Simulation summary

Q: What does r2SCAN give for Ca2PdGa7 [P-4m2]?
A: The magnetic moment is 0.00 μB per formula unit.

Q: What does r²SCAN+rVV10 give for F6 Hg1 In2 Nb1 [R-3, No. 148]?
A: The total spin moment is 0.00 μB per formula unit.

Q: What does PBEsol give for Ca3FeN3 [P63/m]?
A: The magnetic moment per formula unit is 0.00 μB.

Q: What does r2SCAN give for Gd2 O4 Se1 U1 [R-3m, No. 166]?
A: The total spin moment is 12.0 μB/formula unit.